Simulation summary

r2SCAN meta-GGA gives tetragonal SnY2La4SiC2 (space group I4/mmm) (remark: doubtful: the cell and its end members may not have kept one structure) an excess enthalpy over a mechanical mixture of Fm-3m Y6SnSiC2 and Fm-3m La6SnSiC2 of 36.12 meV per atom.